Calculated properties

When a Ta₃Zr electrode on HfSiO₄ is calculated with r2SCAN with HSE06 band edges (remark: a learned potential made the glass; doubtful), the hole barrier is 4.768 eV. When the Sr-Ni-Cu compound SrNi₃Cu₉ [C2/m] is calculated with r2SCAN, the resistivity times mean free path along worst axis is 15.6 ×10⁻¹⁶ Ω m². We ran r2SCAN+rVV10 on C₉H₁₁BO₄ [P1̄] and found that its electrons per atom (filled shells, C 2p) is 2.7, its band centre from the valence band top (filled shells, C 2p) is -5.04 eV, its electrons per atom (filled shells, H 1s) is 0.6, its band centre from the valence band top (filled shells, H 1s) is -5.46 eV, its electrons per atom (filled shells, B 2p) is 1.3 and its band centre from the valence band top (filled shells, B 2p) is -5.00 eV. When the Hf-Zn-Al compound HfZnAl [Imma] is calculated with r2SCAN, the energy of formation is -0.4 eV/atom.